When orthorhombic silver metagermanate (P2_12_12_1, No. 19) is calculated with r²SCAN, the √⟨u_a²⟩ of O at 298 K is 0.122 Å, the rms vibrational amplitude of O in the b direction at 298 K is 0.119 Å and the u_rms,∥c(O, 298 K) is 0.115 Å.

We ran r²SCAN+rVV10 on Li2ZnI4 (Pnma) and found that its √⟨u_a²⟩ of I at 298 K is 0.150 Å, its rms vibrational amplitude of I in the b direction at 298 K is 0.151 Å and its u_rms,∥c(I, 298 K) is 0.139 Å.

We ran r²SCAN+U on tetragonal copper chromite (I4_1/amd, No. 141) and found that its u_rms,∥c(Cu, 298 K) is 0.149 Å, its rms displacement of Cu perpendicular to c at 298 K is 0.069 Å, its u_rms,∥c(Cr, 298 K) is 0.059 Å, its rms displacement of Cr perpendicular to c at 298 K is 0.057 Å, its u_rms,∥c(O, 298 K) is 0.069 Å and its rms displacement of O perpendicular to c at 298 K is 0.066 Å.

When monoclinic HfSSe (P2_1/m, No. 11) is calculated with r²SCAN+rVV10, the √⟨u_a²⟩ of Hf at 298 K is 0.080 Å, the rms vibrational amplitude of Hf in the b direction at 298 K is 0.077 Å, the u_rms,∥c(Hf, 298 K) is 0.114 Å, the √⟨u_a²⟩ of Se at 298 K is 0.088 Å, the rms vibrational amplitude of Se in the b direction at 298 K is 0.083 Å and the u_rms,∥c(Se, 298 K) is 0.091 Å.

We ran r²SCAN on monoclinic O11Pr2Te4 (C2/c, No. 15) and found that its √⟨u_a²⟩ of O at 298 K is 0.102 Å, its rms vibrational amplitude of O in the b direction at 298 K is 0.108 Å and its u_rms,∥c(O, 298 K) is 0.112 Å.

We ran r²SCAN on GaTaO4 (C2/m) and found that its √⟨u_a²⟩ of Ga at 298 K is 0.067 Å, its rms vibrational amplitude of Ga in the b direction at 298 K is 0.066 Å, its u_rms,∥c(Ga, 298 K) is 0.061 Å, its √⟨u_a²⟩ of Ta at 298 K is 0.060 Å, its rms vibrational amplitude of Ta in the b direction at 298 K is 0.052 Å and its u_rms,∥c(Ta, 298 K) is 0.056 Å.

When L10 IrMn (P4/mmm, No. 123) is calculated with r²SCAN, the u_rms,∥c(Mn, 298 K) is 0.056 Å, the rms displacement of Mn perpendicular to c at 298 K is 0.060 Å, the u_rms,∥c(Ir, 298 K) is 0.058 Å and the rms displacement of Ir perpendicular to c at 298 K is 0.051 Å.

When orthorhombic B6Mn5 (Cmmm, No. 65) is calculated with r²SCAN, the √⟨u_a²⟩ of Mn at 298 K is 0.052 Å, the rms vibrational amplitude of Mn in the b direction at 298 K is 0.050 Å, the u_rms,∥c(Mn, 298 K) is 0.053 Å, the √⟨u_a²⟩ of B at 298 K is 0.057 Å, the rms vibrational amplitude of B in the b direction at 298 K is 0.062 Å and the u_rms,∥c(B, 298 K) is 0.065 Å.

We ran r²SCAN on weberite-type O7TaY3 (C222_1, No. 20) and found that its √⟨u_a²⟩ of Y at 298 K is 0.075 Å, its rms vibrational amplitude of Y in the b direction at 298 K is 0.071 Å, its u_rms,∥c(Y, 298 K) is 0.066 Å, its √⟨u_a²⟩ of Ta at 298 K is 0.064 Å, its rms vibrational amplitude of Ta in the b direction at 298 K is 0.055 Å and its u_rms,∥c(Ta, 298 K) is 0.055 Å.

We ran r²SCAN+U on orthorhombic FeGeMgO4 (Imma, No. 74) and found that its √⟨u_a²⟩ of Ge at 298 K is 0.056 Å, its rms vibrational amplitude of Ge in the b direction at 298 K is 0.056 Å, its u_rms,∥c(Ge, 298 K) is 0.056 Å, its √⟨u_a²⟩ of O at 298 K is 0.070 Å, its rms vibrational amplitude of O in the b direction at 298 K is 0.070 Å and its u_rms,∥c(O, 298 K) is 0.070 Å.

We ran r²SCAN on Sr2ZrSnO6 (P21/c) and found that its √⟨u_a²⟩ of Sn at 298 K is 0.052 Å, its rms vibrational amplitude of Sn in the b direction at 298 K is 0.052 Å, its u_rms,∥c(Sn, 298 K) is 0.052 Å, its √⟨u_a²⟩ of O at 298 K is 0.085 Å, its rms vibrational amplitude of O in the b direction at 298 K is 0.090 Å and its u_rms,∥c(O, 298 K) is 0.086 Å.

When rhombohedral CaO6TeZn2 (R3, No. 146) is calculated with r²SCAN, the u_rms,∥c(Ca, 298 K) is 0.086 Å, the rms displacement of Ca perpendicular to c at 298 K is 0.079 Å, the u_rms,∥c(Zn, 298 K) is 0.116 Å, the rms displacement of Zn perpendicular to c at 298 K is 0.088 Å, the u_rms,∥c(Te, 298 K) is 0.063 Å and the rms displacement of Te perpendicular to c at 298 K is 0.061 Å.

We ran r²SCAN+rVV10 on orthorhombic MgP2Sr2 (Cmc2_1, No. 36) and found that its √⟨u_a²⟩ of P at 298 K is 0.084 Å, its rms vibrational amplitude of P in the b direction at 298 K is 0.094 Å and its u_rms,∥c(P, 298 K) is 0.099 Å.

We ran r²SCAN on SrAl2Si2O8 (P-3c1) and found that its u_rms,∥c(Sr, 298 K) is 0.085 Å, its rms displacement of Sr perpendicular to c at 298 K is 0.097 Å, its u_rms,∥c(Al, 298 K) is 0.074 Å, its rms displacement of Al perpendicular to c at 298 K is 0.073 Å, its u_rms,∥c(Si, 298 K) is 0.073 Å and its rms displacement of Si perpendicular to c at 298 K is 0.070 Å.

When orthorhombic calcium bismuth tantalate (Cmc2_1, No. 36) is calculated with r²SCAN, the √⟨u_a²⟩ of Ca at 298 K is 0.082 Å, the rms vibrational amplitude of Ca in the b direction at 298 K is 0.078 Å, the u_rms,∥c(Ca, 298 K) is 0.079 Å, the √⟨u_a²⟩ of Bi at 298 K is 0.089 Å, the rms vibrational amplitude of Bi in the b direction at 298 K is 0.085 Å and the u_rms,∥c(Bi, 298 K) is 0.092 Å.

We ran r²SCAN on rhombohedral BaMgO8S2 (R-3, No. 148) and found that its u_rms,∥c(Ba, 298 K) is 0.112 Å, its rms displacement of Ba perpendicular to c at 298 K is 0.090 Å, its u_rms,∥c(Mg, 298 K) is 0.090 Å, its rms displacement of Mg perpendicular to c at 298 K is 0.083 Å, its u_rms,∥c(S, 298 K) is 0.084 Å and its rms displacement of S perpendicular to c at 298 K is 0.073 Å.

When BaSrMgSe3 (Pnma) is calculated with r²SCAN+rVV10, the √⟨u_a²⟩ of Mg at 298 K is 0.101 Å, the rms vibrational amplitude of Mg in the b direction at 298 K is 0.102 Å, the u_rms,∥c(Mg, 298 K) is 0.106 Å, the √⟨u_a²⟩ of Se at 298 K is 0.102 Å, the rms vibrational amplitude of Se in the b direction at 298 K is 0.106 Å and the u_rms,∥c(Se, 298 K) is 0.106 Å.

We ran r²SCAN+U on orthorhombic Co2F2O3Se (Pnma, No. 62) and found that its √⟨u_a²⟩ of O at 298 K is 0.102 Å, its rms vibrational amplitude of O in the b direction at 298 K is 0.078 Å, its u_rms,∥c(O, 298 K) is 0.100 Å, its √⟨u_a²⟩ of F at 298 K is 0.083 Å, its rms vibrational amplitude of F in the b direction at 298 K is 0.121 Å and its u_rms,∥c(F, 298 K) is 0.096 Å.

We ran r²SCAN on rhombohedral yttrium fluorosulfide (R-3m, No. 166) and found that its u_rms,∥c(Y, 298 K) is 0.093 Å, its rms displacement of Y perpendicular to c at 298 K is 0.080 Å, its u_rms,∥c(S, 298 K) is 0.081 Å, its rms displacement of S perpendicular to c at 298 K is 0.095 Å, its u_rms,∥c(F, 298 K) is 0.141 Å and its rms displacement of F perpendicular to c at 298 K is 0.091 Å.

We ran r²SCAN+rVV10 on tetragonal Ag2GaInSe4 (I-4, No. 82) and found that its u_rms,∥c(Se, 298 K) is 0.151 Å and its rms displacement of Se perpendicular to c at 298 K is 0.134 Å.